| Compound | Symmetry | Case | Method | Binding energy of one added Zn atom [eV] | Voltage for one added Zn atom [V] | Volume that one added Zn atom takes up [Å³] | Change of the cell's net moment with one Zn atom added [μB] |
|---|---|---|---|---|---|---|---|
| orthorhombic lutetium molybdate | Pbcn | Zn<sub>i</sub> center | r2SCAN | -1.84 | -0.92 | -24.4 | 0.00 |